DFT results

[r²SCAN] rhombohedral Ba7Ti(BO3)6 in R-3: computed E_gap = 3.1 eV
[MPB, on r2SCAN with the gap of HSE06] rhombohedral LiSnBr3 in R3c: minimum pitch between two waveguides at 633 nm = 983 nm